Calculated properties

gold(001) deposited on corundum-structured gallium oxide (0001) by r2SCAN+rVV10 with HSE06 band edges => ΦBn 2.27 eV; vs expt.: Au on Ga2O3 (β): Schottky barrier for electrons 1.97 eV (single crystal, (010) face, 300 K, inhomogeneous barrier, C-V)
a-GeO₂/3C-SiC insulator-semiconductor interface by r2SCAN with hybrid band edges (remark: a learned potential made the glass; this method failed its lab check) => conduction band offset ΔEc (positive if lower in 3C-SiC) 0.73 eV, valence band offset ΔEv (positive if lower in GeO₂) 3.694 eV
Nb₂CS₂–gallium selenide monolayer interface by r2SCAN+rVV10 with HSE06 band edges (remark: this method failed a lab check: a barrier's change between two contacts, against spectra) => ΦBn 2.18 eV, ΦBp 0.809 eV
TiPt₈ on aluminum nitride (0001) by r2SCAN with HSE06 band edges (remark: this method failed its lab check) => ΦBn 3.12 eV, ΦBp 2.49 eV
AuSn(101̄0) [P6₃/mmc]/calcium metaborate (001) [Pbcn] contact by r2SCAN+rVV10 with HSE06 band edges (remark: this method failed a lab check: a barrier's change between two metals on one substrate) => ΦBn 3.21 eV, ΦBp 4.01 eV
niobium digermanide (0001) [P6₂22]/Ba₃P₂O₈(0001) [R3̄m] contact by r2SCAN+rVV10 with HSE06 band edges (remark: this method failed a lab check: a barrier's change between two metals on one substrate) => ΦBn 2.94 eV, ΦBp 4.12 eV
nitinol on β-Ga₂O₃(100) by r2SCAN with HSE06 band edges (remark: this method failed its lab check) => ΦBn 0.00 eV, ΦBp 4.19 eV
VSn₂ on germanium(001) by r2SCAN with HSE06 band edges (remark: this method failed its lab check) => ΦBn 0.69 eV, ΦBp -0.03 eV
CaGe on 4H-SiC(0001) by r2SCAN with HSE06 band edges (remark: this method failed its lab check) => ΦBn 0.77 eV, ΦBp 2.37 eV
amorphous Be0.6Nb0.4O1.6 on GaN by r2SCAN with hybrid band edges (remark: a learned potential made the glass; this method failed a lab check: barrier for electrons) => conduction band offset ΔEc (positive if lower in GaN) 1.313 eV
MoNi₄ on Ga₂AsSb(001) by r2SCAN with HSE06 band edges (remark: this method failed its lab check) => ΦBn 0.22 eV, ΦBp 0.19 eV
Ir(111) on KCl(001) (rock salt structure) by r2SCAN+rVV10 with HSE06 band edges => ΦBn 3.69 eV
aluminum(110) [Fm3̄m]/VFeSb(100) [F4̄3m] contact, lattice match 4 by r2SCAN+rVV10 with HSE06 band edges (remark: this method failed a lab check: a barrier's change between two metals on one substrate) => ΦBn 0.577 eV, ΦBp 0.868 eV
bismuth(0001)–indium monoselenide monolayer interface by r2SCAN+rVV10 with HSE06 band edges (remark: this method failed a lab check: a barrier's change between two contacts, against spectra) => ΦBn 0.231 eV, ΦBp 2.181 eV
cobalt(0001) deposited on calcium molybdate (112) by r2SCAN+rVV10 with HSE06 band edges (remark: the interface didn't stay intact) => ΦBn 0.88 eV
Pm-3n Nb3Ge(110) on F-43m CdTe(110) by r2SCAN+rVV10 with HSE06 band edges (remark: this method failed a lab check: a barrier's change between two metals on one substrate) => ΦBn 0.03 eV, ΦBp 1.26 eV